compound; theory; remark; energy of adsorbed O [eV]
Au3Pd on Au(111) at a strain of +1.5%, a temperature of 400 °C and a pressure of 10000 Pa; VASP (RPBE); counted from water less hydrogen; 2.28